SevenNet-0 (machine-learned potential) run on ZrMo3N4 (P-3m1, #164) finished: volume of the unit cell = 85.16 Å³, number of formula units Z = 1